Within r²SCAN+rVV10, Au2InGa2Sn (space group P-4m2, No. 115) is found to have a cell volume V of 127.7 Å³ and a number of atoms in the cell of 6.
Within DFT-PBEsol, GaAlO3 (space group Cm, No. 8) is found to have a unit cell volume of 199.8 Å³ and a number of formula units Z of 4.
Within hybrid DFT (HSE06), TlAs3O8 (space group C2/c, No. 15) is found to have a unit cell volume (48 atoms) of 700.8 Å³.
ilmenite-type MgTiO3 was studied in rigid-ion Morse (force field), where its unit cell volume (hexagonal axes) equals 317.1 Å³, its number of atoms in the cell equals 30 and its volume per atom equals 10.57 Å³.